WMo$_{2}$HfTe$_{8}$ (No. 6); PBE+D3(BJ); volume of the unit cell (Z = 1) 296.1 Å³; volume per atom 24.68 Å³
WS$_{3}$ (No. 113); PBEsol; unit cell volume 399.4 Å³; number of formula units Z 4
BaSiSe3 (C2/m); r2SCAN+rVV10; unit cell volume (20 atoms) 566.0 Å³
TaNbAs$_{2}$P$_{2}$ (No. 1); SevenNet-0 (machine-learned potential); unit cell volume 104.9 Å³; number of formula units Z 1
V$_{4}$MoAl (No. 123); r2SCAN+rVV10; cell volume (6 atoms) 83.02 Å³
Y$_{2}$CO (No. 166); MACE-MPA-0 (machine-learned potential); unit cell volume (hexagonal axes, 12 atoms) 187.0 Å³
MgY2Pd3 (P4/mmm); PBEsol; volume of the unit cell (6 atoms) 114.8 Å³; volume per atom 19.13 Å³
KSi$_{3}$As$_{3}$ (No. 55); r2SCAN; unit-cell volume 715.7 Å³; number of formula units Z 4; volume per atom 25.56 Å³
beta-HgS (F-43m); MACE-MPA-0 (machine-learned potential); unit cell volume 217.1 Å³; number of atoms in the cell 8
NiAs (F-43m); PBEsol; cell volume (Z = 4) 141.7 Å³
Fe3Pd8 (C2/m); PBEsol; unit cell volume 306.5 Å³; number of formula units Z 2
Bi$_{2}$O$_{3}$ (No. 205); r2SCAN; volume of the conventional unit cell (Z = 16) 1458 Å³
ordered Ge$_{0.625}$Sn$_{0.375}$ (No. 25); PET-MAD-S 1.6 (machine-learned potential); volume of the conventional unit cell 219.9 Å³; number of atoms in the cell 8
PdGa$_{2}$ (No. 225); PBEsol; conventional cell volume 205.3 Å³; number of atoms in the cell 12
HfZrSn$_{2}$S$_{8}$ (No. 12); r2SCAN; cell volume V 568.7 Å³; number of atoms in the cell 24
TaNbO$_{5}$ (No. 63); PBE; cell volume 533.8 Å³; number of formula units Z 4